KBiCrCl6 (C2/c)
functional: r2SCAN+U+rVV10
sizes of spin moments (with spin-orbit coupling, Cr): 3.45 μB
net spin moment (with spin-orbit coupling): 3.99 μB per formula unit

AgAuCdSiS4 (I-4)
functional: mBJ
hole mass (harmonic mean over directions): 1.125 m_e

ordered PbSe0.8Te0.2 (P3m1)
functional: DFT (PBEsol)
volume: 36.3 Å³/atom

AmOS (Cmce)
functional: r2SCAN meta-GGA
nearest neighbours (S–S): 2.10 Å
nearest neighbours (Am–O): 2.34 Å

MgReN3 (Aem2)
functional: HSE06 hybrid DFT
calculated band gap: 1.63 eV

LiZrPdGa (F-43m)
functional: r2SCAN meta-GGA
electron effective mass: 1.10 m_e

ScZrSb (I4/mmm)
functional: r2SCAN meta-GGA
nearest neighbours (Sc–Sb): 2.94 Å
nearest neighbours (Zr–Zr): 2.95 Å

CsNO3-II
functional: r2SCAN meta-GGA
switching barrier upper bound: 534 meV/atom
polar well depth upper bound: 154 meV/atom
ideal switching field upper bound: 1107 MV/cm
non-polar reference's energy above the crystal: 534 meV/atom

CTiV (P-3m1), 2 + 2 superlattice
functional: DFT-LDA
density of states within about 0.4 eV of the Fermi level: 0.837 states/eV per atom

LiAg2AlF6 (Fm-3m)
functional: PET-MAD-S 1.6 (machine-learned potential)
longitudinal speed of sound in a polycrystal: 4.717 km/s
transverse speed of sound in a polycrystal: 2.430 km/s
elastic Debye temperature: 364.2 K

RbTiO(PO4) (Pna2_1), interstitial hydrogen, in the growth that favours it most
functional: r2SCAN with HSE06 band edges
formation energy with Fermi level in mid gap: 0.16 eV

IrPt2Ag (R-3m)
functional: r2SCAN meta-GGA
absorption of a small sphere in water (400 to 700 nm): 13 μm²/μm³
absorption of a small sphere in water (700 to 1350 nm): 2.1 μm²/μm³

cuprite-type Ag2O, holes
functional: HSE06 + spin-orbit coupling
Seebeck coefficient at 900 K (doping 1e+18 per cm³): 610 μV/K
Seebeck coefficient at 900 K (doping 1e+19 per cm³): 486 μV/K
Seebeck coefficient at 900 K (doping 1e+20 per cm³): 302 μV/K
Seebeck coefficient at 900 K (doping 1e+21 per cm³): 164 μV/K

Sr3UZr2N6 (C2/m)
functional: r2SCAN meta-GGA
mean phonon frequency (Sr): 152 cm-1
mean phonon frequency (U): 146 cm-1
mean phonon frequency (Zr): 181 cm-1
mean phonon frequency (N): 397 cm-1

Pd7Se2 (P2_1/c)
functional: r2SCAN meta-GGA
rms displacement along one axis at 0 K (Pd): 0.042 Å
rms displacement along one axis at 0 K (Se): 0.042 Å

Zr2B (Cmcm)
functional: r2SCAN, with independent particles
film's extinction coefficient k at 193 nm: 2.01
film's refractive index n at 193 nm: 1.45
thickness for an optical density of 3 at 193 nm: 54 nm

Y4InGa12 (Im-3m)
functional: r2SCAN meta-GGA
bulk modulus: 73 GPa

Zn3P2S8 (P-4n2), at 600 K
functional: r2SCAN meta-GGA
median free path (heat carriers): 40 nm
median speed (heat carriers): 2.8 km/s
median lifetime (heat carriers): 12 ps

In2Ga6Se7S (Cm), nanosheet, 2 layers
functional: rVV10
cleavage energy: 0.33 J/m2

Cs3RbTl2I6 (C2/m)
functional: r2SCAN+rVV10
volume: 49.9 Å³/atom

SrCuVO4(OH) (P2_12_12_1)
functional: r2SCAN meta-GGA
electron density of states mass: 7.1 m_e
effective density of conduction states at 300 K: 4.8e+20 per cm³
distance to the next conduction band of its spin: 0.00 eV
hole mass: 6.2 m_e
hole density of states mass: 5.0 m_e
effective density of valence states at 300 K: 2.8e+20 per cm³

CaTiPt (P4/nmm)
functional: r2SCAN meta-GGA
reflectance (450 nm): 34 %
reflectance (550 nm): 41 %
reflectance (633 nm): 51 %
reflectance (650 nm): 51 %

LaP7 (P2_1/c)
functional: r2SCAN meta-GGA
nearest neighbours (P–P): 2.16 Å
nearest neighbours (La–P): 3.09 Å

interface between potassium and indium arsenide (001)
functional: r2SCAN meta-GGA
interface energy: -0.41 J/m²

Nb2Ru3In (P4/mmm)
functional: r2SCAN meta-GGA
states at the Fermi level per eV per atom of its element (Nb 4d): 0.86
states at the Fermi level per eV per atom of its element (Ru 4d): 0.63
states at the Fermi level per eV per atom of its element (In 5s): 0.047
states at the Fermi level per eV per atom of its element (In 5p): 0.050

CdHOBr (P6_3mc)
functional: HSE06 hybrid DFT
lowest optical phonon at the zone centre (negative if imaginary): 21.30 cm⁻¹

BaIr6In12 (R-3m)
functional: r2SCAN meta-GGA
mean Bader basin volume (Ba): 30.6 Å³
mean Bader basin volume (Ir): 24.9 Å³
mean Bader basin volume (In): 19.8 Å³

Ca2AuP (R3m)
functional: HSE06 hybrid DFT
calculated band gap: 0.86 eV

La2Rh4IrSb3 (P-4m2)
functional: r2SCAN meta-GGA
magnetisation: 0.039 T
spin polarisation at Fermi level: 2 %

Cs2HgCl4 (Pnma)
functional: r2SCAN0
calculated band gap: 5.39 eV

Fe6GaGe (P-6m2)
functional: r2SCAN meta-GGA
site moments (Ga): -0.15 μB
site moments (Ge): -0.13 μB

MgZnAl (Imma)
functional: r2SCAN meta-GGA
formation energy: -0.06 eV/atom